1. RhPtZn [No. 8]: r2SCAN formation energy -0.34 eV/atom
2. Ce2Sm2C2Br2Cl3 [C2/m]: r2SCAN+rVV10 site moments without the 4f moments of Sm (Ce) 0.97 μB
3. Y$_2$CTe [No. 194]: r2SCAN nearest neighbours (Y–C) 2.58 Å, nearest neighbours (Y–Te) 3.12 Å
4. hexagonal C(0001)/trigonal Mg$_4$Ta$_2$O$_9$(0001): r2SCAN+rVV10 shortest distance across 2.72 Å, interface dipole -0.42 eV
5. OsOF$_3$ [No. 63], isolated sheet, 2 layers thick: r2SCAN+D3(BJ) (remark: doubtful) density of states within about 0.2 eV of the Fermi level 0.143 states/eV per atom
6. Ca$_2$PdAg$_3$ [No. 8]: r2SCAN mean Bader basin volume (Ca) 14.6 Å³, mean Bader basin volume (Pd) 26.9 Å³, mean Bader basin volume (Ag) 25.7 Å³
7. ordered Sc$_{0.5}$Al$_{0.5}$N [No. 65]: HISS (remark: doubtful: the cell and its end members may not have kept one structure) energy of mixing from AlN and ScN in the P42/mnm structure 88.16 meV/atom
8. orthorhombic BaZn$_2$As$_2$, free holes: HSE06+SOC Seebeck coefficient at 300 K (doping 1e+18 per cm³) 362 μV/K, Seebeck coefficient at 300 K (doping 1e+19 per cm³) 183 μV/K, Seebeck coefficient at 300 K (doping 1e+20 per cm³) 75 μV/K, Seebeck coefficient at 300 K (doping 1e+21 per cm³) 25 μV/K
9. MgCdSi$_2$P$_4$ [No. 82]: an optimally tuned hybrid (PBE-based) tuned share of exact exchange at short range 24.3 %, spread of the Wannier function that it's tuned on 2.95 Å²
10. NaCd$_2$GaO$_4$ [No. 121]: r2SCAN theoretical band gap 1.45 eV
11. Ca2Ga2Se2S3 [P-3m1], at 600 K: r2SCAN+rVV10 lattice thermal conductivity 4.5 W/(m K), isotopically pure lattice thermal conductivity 4.5 W/(m K), lattice thermal conductivity in 100 nm grains 3.4 W/(m K), lattice thermal diffusivity 2.6 mm²/s, isochoric heat capacity 1.69 MJ/(m³ K), heat capacity weighted anharmonic linewidth percent of frequency 2.5
12. VMoCrMn [No. 216]: r2SCAN electrons per atom (filled shells, V 3d) 3.8, band centre from the Fermi level (filled shells, V 3d) -2.14 eV, electrons per atom (filled shells, Mo 4d) 5.3, band centre from the Fermi level (filled shells, Mo 4d) -3.04 eV, electrons per atom (filled shells, Cr 3d) 5.2, band centre from the Fermi level (filled shells, Cr 3d) -2.21 eV
13. WMo6 [R-3m], (01-12) surface: r2SCAN+D4 work function 3.60 eV
14. RbCdYF6 [P312]: r2SCAN lowest optical phonon at the zone centre (negative if imaginary) 62.91 cm⁻¹, mean electronic relative permittivity 1.971, long-wavelength refractive index (mean over directions) 1.404, birefringence (extraordinary less ordinary index) -0.059
15. MnPtPaO₆ [C2/c]: r2SCAN distance to the next valence band of its spin 0.44 eV
16. Ba$_3$La$_4$O$_9$ [No. 146]: r2SCAN bulk modulus 94 GPa
17. orthorhombic calcium stannate, lanthanum substitutional on calcium: r2SCAN with HSE06 band edges (remark: further charges may be stable) transition level above valence band (+1/0) 4.16 eV, transition level below conduction band (+1/0) 0.02 eV
18. langbeinite-type Cs$_2$Ni$_2$Mo$_3$O$_{12}$: r2SCAN+U bulk modulus 50 GPa
19. MnFeRh4Ga2 [P4/mmm]: r2SCAN plasma frequency 4.03 eV, rms Fermi velocity 8.34 ×10⁵ m/s, resistivity times mean free path 26.9 ×10⁻¹⁶ Ω m², lowest plasma frequency 3.92 eV, highest plasma frequency 4.08 eV, resistivity times mean free path along best axis 25.8 ×10⁻¹⁶ Ω m²
20. Ag$_2$CdGeTe$_2$Se$_2$ [No. 5]: BLYP+D3(BJ) formation energy -0.09 eV/atom
21. Cs$_2$LaPrSe$_4$ [No. 10]: r2SCAN+rVV10 electron effective mass 0.56 m_e
22. CsTlAgBr6 [C2]: r2SCAN+rVV10 volume 38.3 Å³/atom
23. ZrAg$_5$ [No. 65]: r2SCAN formation energy 0.07 eV/atom
24. PdCoNi2Si8 [R-3m], at 6 GPa: r2SCAN lattice constant a 3.791 Å, lattice constant c 37.81 Å, density 5.373 g/cm³, mean distance to the nearest neighbour 2.280 Å, mean distance from the Pd site to its 8 nearest neighbours 2.426 Å